We ran HSE06 + SOC on the interface of In0.6875Ga0.3125As0.8125P0.1875 with In0.3125Al0.6875As0.875P0.125 on a (001) InP substrate and found that its valence band offset ΔE_v (positive if lower in In0.3125Al0.6875As0.875P0.125) is 0.259 eV and its calculated energy gap of In0.6875Ga0.3125As0.8125P0.1875 is 0.660 eV.
We ran HSE06 on Mg3Zr2TaZn3Sn3 in P-1 and found that its heat of formation is -0.19 eV per atom.
When V3B2 on β-Ga2O3(010) is calculated with r²SCAN, the interface energy is 2.11 J/m^2.
We ran r²SCAN on CeFe2Ge2 in I4/mmm and found that its Ce 5d partial density of states at the Fermi level per eV per Ce atom is 0.28, its Ce 4f partial density of states at the Fermi level per eV per Ce atom is 0.72, its Fe 3d partial density of states at the Fermi level per eV per Fe atom is 0.36, its Ge 4s partial density of states at the Fermi level per eV per Ge atom is 0.004 and its Ge 4p partial density of states at the Fermi level per eV per Ge atom is 0.088.
When Hf3Rh4Ge2Si2 in Immm is calculated with r²SCAN, the electric field gradient (EFG) V_zz at silicon nuclei is 1.65 ×10²¹ V/m² and the η of the EFG at Si is 0.78.
When the (110) strontium zirconate surface in Cmcm (terminated by 2 O, with O beneath, from the bulk band edges) is calculated with r²SCAN, the E_vac − E_VBM is 6.33 eV.
When La4RuSn3 in Pmm2 is calculated with r²SCAN, the electric field gradient (EFG) V_zz at ruthenium nuclei is -15.0 ×10²¹ V/m², the η of the EFG at Ru is 0.64, the size of the Ru NMR quadrupolar coupling C_Q is 167 MHz and the highest Ru NQR frequency is 46.9 MHz.
When Zr2TiIn3 in Cmmm is calculated with r²SCAN, the net magnetization is 0.00 μB per atom.
When Eu4OCl6 in P63mc is calculated with r2SCAN+rVV10, the electric field gradient (EFG) V_zz at oxygen nuclei is 0.64 ×10²¹ V/m², the η of the EFG at O is 0.00, the size of the O NMR quadrupolar coupling C_Q is 0.393 MHz and the highest O NQR frequency is 0.118 MHz.
When C2H5KN3O3PS2 in P-1 is calculated with r2SCAN+rVV10, the bulk modulus is 16 GPa.
When YCuGa in C2/m is calculated with r²SCAN, the second-order elastic constant C46 is 12.9 GPa.
When LaVS3 in Pnma is calculated with r²SCAN, the B/G ratio is 1.70, the P-wave velocity V_P is 5.80 km s⁻¹, the transverse speed of sound is 3.33 km s⁻¹, the average sound velocity is 3.70 km s⁻¹, the Debye temperature is 406 K and the amorphous limit of the lattice thermal conductivity is 0.94 W m⁻¹ K⁻¹.
We ran r²SCAN on RbPdAlF6 in Pnma (evaluated at temperature T = 300 K) and found that its a-axis lattice thermal conductivity of a single 100 nm grain is 0.73 W m⁻¹ K⁻¹, its lattice thermal conductivity along the b axis within a single 100 nm grain is 1.7 W m⁻¹ K⁻¹ and its lattice contribution to the thermal conductivity along c within one grain of size 100 nm is 0.74 W m⁻¹ K⁻¹.
When the (100) surface of NaMgSb in P4/nmm (11.5 Å film) is calculated with GGA-PBEsol, the E_vac − E_VBM is 4.18 eV.
When TiTa5W4 in P4/mmm is calculated with r²SCAN, the mass per unit volume is 16.5 g/cc.
We ran r²SCAN on Hf3Sn in P63/mmc and found that its charge-current spin polarization P_j (majority spin positive) is 0.00 %, its minimum plasma energy ħω_p over all directions is 2.86 eV, its highest Drude plasma frequency along any direction is 3.75 eV, its resistivity–MFP product is 17.8 10⁻¹⁶ Ω m², its best-axis ρλ product is 12.7 10⁻¹⁶ Ω m² and its worst-axis ρλ product is 22.1 10⁻¹⁶ Ω m².